Calculated properties

Sr2ScHfAs4 [P2/m]
functional: r²SCAN+rVV10
energy of formation: -1.34 eV/atom